DFT results

Q: What does PBEsol give for body-centered cubic Sr?
A: The unit cell volume is 102.0 Å³, the number of atoms in the cell is 2 and the volume per atom is 50.99 Å³.

Task: estimate the PBE result for AlGa$_6$Sb$_7$ in #146.
Answer: unit cell volume (hexagonal axes, 42 atoms) 1261 Å³

Task: estimate the rVV10 result for C6H10Br2HgN2S4 in P-1.
Answer: unit-cell volume 694.3 Å³, number of formula units Z 2 and volume per atom 13.89 Å³

Q: What does LDA give for CGe$_2$Si$_2$Sn in #44?
A: The cell volume V is 223.0 Å³, the number of atoms in the cell is 12 and the volume per atom is 18.58 Å³.

Q: What does HISS give for C$_4$MoNbSi$_2$ in #156?
A: The unit cell volume (Z = 1) is 93.99 Å³.

Task: estimate the PBEsol result for GaGe$_5$Mn$_6$Zr in #187.
Answer: unit cell volume (Z = 1) 177.0 Å³

Q: What does r²SCAN give for EuZn in #221?
A: The unit cell volume is 51.44 Å³ and the number of atoms in the cell is 2.

Q: What does r²SCAN give for Ag$_3$Cd$_2$ in #164?
A: The unit cell volume (Z = 1) is 93.40 Å³.

Q: What does PBEsol give for BeCrO$_4$ in #82?
A: The cell volume is 197.2 Å³ and the number of atoms in the cell is 12.

Task: estimate the r²SCAN result for Nb4V12SiB9 in P4/mcc.
Answer: unit cell volume (Z = 2) 577.2 Å³ and volume per atom 11.10 Å³

Task: estimate the PET-MAD-S 1.6 (machine-learned potential) result for BiPd in #194.
Answer: unit cell volume (4 atoms) 90.56 Å³ and volume per atom 22.64 Å³

Task: estimate the r2SCAN+rVV10 result for Bi$_2$O$_4$Sn in #14.
Answer: conventional cell volume 237.9 Å³ and number of formula units Z 2

Q: What does r²SCAN give for Ga$_2$NbV$_2$ in #127?
A: The volume of the conventional unit cell is 148.9 Å³ and the number of atoms in the cell is 10.

Task: estimate the PBE result for Ti2NiAl3 in P63/mmc.
Answer: unit cell volume 179.0 Å³ and number of formula units Z 2

Q: What does PET-OMAD-S (machine-learned potential) give for Pb$_2$S$_4$SnZn in #166?
A: The cell volume V (hexagonal axes) is 536.6 Å³, the number of atoms in the cell is 24 and the volume per atom is 22.36 Å³.

Q: What does PBE give for eitelite C$_2$MgNa$_2$O$_6$?
A: The unit-cell volume (hexagonal axes) is 359.7 Å³, the number of formula units Z is 3 and the volume per atom is 10.90 Å³.

Task: estimate the PBEsol result for BTi in #62.
Answer: volume of the unit cell (8 atoms) 83.22 Å³

Q: What does HSE06 give for Ta2TiCN2 in Ama2?
A: The unit cell volume is 268.0 Å³ and the number of formula units Z is 4.

Q: What does r²SCAN give for AlLiMg$_2$O$_4$ in #26?
A: The unit cell volume (16 atoms) is 138.7 Å³ and the volume per atom is 8.670 Å³.

Task: estimate the r²SCAN result for Cs2FeH5 in C2/m.
Answer: volume of the conventional unit cell 565.8 Å³, number of formula units Z 4 and volume per atom 17.68 Å³

Q: What does PET-OMat-S+D3(BJ) (machine-learned potential) give for AsIn$_2$P in #115?
A: The unit cell volume is 108.2 Å³, the number of atoms in the cell is 4 and the volume per atom is 27.04 Å³.

Task: estimate the r²SCAN result for Ti15CrCu8O4 in R-3m.
Answer: unit cell volume (hexagonal axes) 1100 Å³, number of atoms in the cell 84 and volume per atom 13.10 Å³

Task: estimate the MACE-MPA-0 (machine-learned potential) result for CdHgSSe in #156.
Answer: conventional cell volume (4 atoms) 114.6 Å³

Q: What does r²SCAN give for B$_2$NbTc in #38?
A: The unit cell volume is 84.40 Å³, the number of formula units Z is 2 and the volume per atom is 10.55 Å³.